Calculated properties

We ran LDA on Cd2SeTe (P3m1) and found that its cell volume is 121.0 Å³, its number of formula units Z is 1 and its volume per atom is 30.25 Å³. When SbNbSe4 (Cmmm) is calculated with LDA, the unit cell volume is 307.1 Å³ and the number of atoms in the cell is 12. We ran BLYP on aluminum tantalate (Cmcm) and found that its volume of the unit cell is 304.9 Å³, its number of atoms in the cell is 24 and its volume per atom is 12.70 Å³. We ran LDA on hafnium disulfide (Pca2_1) and found that its unit cell volume (Z = 4) is 223.7 Å³ and its volume per atom is 18.64 Å³. We ran LDA on calcium disulfide (I4/mcm) and found that its cell volume V is 233.9 Å³, its number of formula units Z is 4 and its volume per atom is 19.49 Å³. We ran r²SCAN on TlNi2Lu (Fm-3m) and found that its volume of the unit cell is 262.1 Å³ and its number of atoms in the cell is 16. When half-Heusler TiPtGe (F-43m) is calculated with LDA, the conventional cell volume (Z = 4) is 202.5 Å³. We ran LDA on Nb5Mo (P4/mmm) and found that its cell volume V is 100.9 Å³ and its number of atoms in the cell is 6. We ran r²SCAN on ZnEuSi (P6_3/mmc) and found that its unit cell volume (Z = 2) is 132.0 Å³ and its volume per atom is 22.00 Å³. When CsLiCd3O4 (Cm) is calculated with MACE-MPA-0 (machine-learned potential), the unit cell volume (Z = 2) is 305.1 Å³. When gallium(III) telluride (Imm2) is calculated with r²SCAN, the cell volume V (Z = 2) is 322.8 Å³. We ran HSE06 on SrGeSe2 (Cm) and found that its conventional cell volume is 229.4 Å³, its number of atoms in the cell is 8 and its volume per atom is 28.67 Å³. When SnMn3N antiperovskite is calculated with SevenNet-l3i5 (machine-learned potential), the unit-cell volume is 58.35 Å³ and the number of formula units Z is 1. When Ti2LaRbS6 (P4/mmm) is calculated with PBE, the cell volume V (Z = 1) is 219.5 Å³. We ran r²SCAN on Cs6TeSO8F2 (F-43m) and found that its cell volume is 1788 Å³ and its number of atoms in the cell is 72. We ran PBEsol on Tl3La3S3TeSe2 (Cm) and found that its unit cell volume (Z = 2) is 727.7 Å³. We ran r2SCAN+U on tavorite-type Li2FeVP2O8F2 and found that its unit cell volume is 174.4 Å³ and its number of atoms in the cell is 16. When Bi2ZrCa (C2/m) is calculated with PBEsol, the unit cell volume (Z = 2) is 231.0 Å³. When AgTi2 (I4/mmm) is calculated with HISS, the unit cell volume (Z = 2) is 102.1 Å³. We ran HSE06 on SrCd2Bi2 (P-3m1) and found that its unit cell volume (Z = 1) is 163.8 Å³. We ran r2SCAN+rVV10 on AcPbKCl6 (P4_2nm) and found that its unit cell volume is 631.8 Å³ and its number of atoms in the cell is 18. When Si2GeC (Cm) is calculated with HSE06, the unit-cell volume is 356.9 Å³ and the number of formula units Z is 6. When NbFe3Ni12 (P4/mmm) is calculated with r²SCAN, the unit cell volume is 178.7 Å³ and the number of formula units Z is 1. When NbRh6Be5 (Immm) is calculated with r²SCAN, the unit cell volume is 278.9 Å³ and the number of formula units Z is 2.